Calculated properties

When Si4BiAs5 in P-3m1 is calculated with r²SCAN+rVV10, the magnetic moment per formula unit is 0.00 μB.